Computed values

With r2SCAN+U, we obtain for Ba3Fe2WO9 [P-3m1, #164] a hole effective mass in the ab plane of 1.2 m_e and a hole effective mass along [001] of 2.6 m_e. With DFT (r2SCAN), we obtain for ErNbO4 [C2/c, #15] a valence-band hole effective mass at an angle of 22° to the reciprocal axis a* of 1.3 m_e, a hole effective mass at 22 degrees from the crystallographic c direction of 2.4 m_e and an effective mass of holes in the b direction of 7.8 m_e. With r2SCAN+rVV10, we obtain for CH4N8O4 [Pc, #7] a mh at 8° to [100] of 7.0 m_e and a hole eff. mass (8° from ab-plane normal) of 21 m_e. With r2SCAN+rVV10, we obtain for RbPaOCl4 [C2/m, #12] an effective mass of holes in the b direction of 1.1 m_e, a mh at 7° to [100] of 2.4 m_e and a hole eff. mass (7° from ab-plane normal) of 3.9 m_e. With r2SCAN+rVV10, we obtain for C4H8Cl2O [C2/c, #15] an effective mass of holes in the b direction of 6.2 m_e and a valence-band hole effective mass at an angle of 18° to the reciprocal axis a* of 16 m_e. With DFT (r2SCAN), we obtain for LiNbO3-type MgTiO3 a hole effective mass in the ab plane of 1.9 m_e and a hole effective mass along [001] of 5.8 m_e. Calculations on CeNF [P4/nmm, #129] with DFT (r2SCAN) yield a hole effective mass in the ab plane of 1.2 m_e and a hole effective mass along [001] of 14 m_e. Calculations on SiPI [Pca21, #29] with r2SCAN+rVV10 yield a hole effective mass along [001] of 0.89 m_e, an effective mass of holes in the b direction of 1.4 m_e and a hole mass along the a-axis of 1.7 m_e. With r2SCAN+U, we obtain for NaCuCrCl6 [C2, #5] an effective hole mass 2° away from the [10−1] direction of 1.5 m_e. Calculations on NaMnCl4 [C2/c, #15] with r2SCAN+U+rVV10 yield an effective mass of holes in the b direction of 3.2 m_e, a hole effective mass at 5 degrees from the crystallographic c direction of 4.5 m_e and a valence-band hole effective mass at an angle of 5° to the reciprocal axis a* of 31 m_e. Calculations on SnB5O7F3 [Cmc21] with DFT (r2SCAN) yield a hole effective mass along [001] of 1.7 m_e, a hole mass along the a-axis of 3.2 m_e and an effective mass of holes in the b direction of 3.5 m_e. With DFT (r2SCAN), we obtain for In2Ga4O9 [P-3c1, #165] a hole effective mass in the ab plane of 4.7 m_e and a hole effective mass along [001] of 3.4 m_e. Calculations on RbAgPuSe3 [Cmcm, #63] with r2SCAN+rVV10 yield a hole effective mass along [001] of 0.71 m_e and a hole mass along the a-axis of 4.0 m_e. Calculations on C7H14ClN10NdO6 [P-1, #2] with r2SCAN+rVV10 yield a mh* along [1−10] of 9.7 m_e. With r2SCAN+U+rVV10, we obtain for SrPb2CrCl8 [P2/m, #10] a hole effective mass along [001] of 3.1 m_e. Calculations on Ag3Mn(PO4)2 [P-1, #2] with r2SCAN+U yield a hole effective mass mh* at 9° from the b* axis of 2.1 m_e, a mh at 11° to [100] of 2.9 m_e and a hole effective mass at 2 degrees from the crystallographic c direction of 9.2 m_e. Calculations on C18H14N4OS [P21, #4] with r2SCAN+rVV10 yield a hole mass along the a-axis of 10 m_e. With r2SCAN+U, we obtain for Cd2Fe3O8 [C2, #5] an effective mass of holes in the b direction of 2.9 m_e, a mh at 7° to [100] of 6.7 m_e and a hole eff. mass (7° from ab-plane normal) of 12 m_e. Calculations on Cr2MoO6 [P42/mnm] with r2SCAN+U yield a hole effective mass in the ab plane of 4.2 m_e and a hole effective mass along [001] of 12 m_e. Calculations on K5OBr2Cl [Immm, #71] with r2SCAN+rVV10 yield a hole mass along the a-axis of 0.61 m_e. Calculations on Rb2KMnF6 [I4/m, #87] with r2SCAN+U yield a hole effective mass along [001] of 2.3 m_e. Calculations on Ga2AlTe3 [C2/m, #12] with r2SCAN+rVV10 yield a mh at 2° to [100] of 0.27 m_e, an effective mass of holes in the b direction of 0.97 m_e and a hole eff. mass (2° from ab-plane normal) of 4.0 m_e. Calculations on LiYO2 [Pnma, #62] with DFT (r2SCAN) yield a hole mass along the a-axis of 2.9 m_e, an effective mass of holes in the b direction of 3.9 m_e and a hole effective mass along [001] of 5.1 m_e. With r2SCAN+U, we obtain for LaFeO3 [P4mm, #99] a hole effective mass in the ab plane of 0.93 m_e and a hole effective mass along [001] of 0.92 m_e.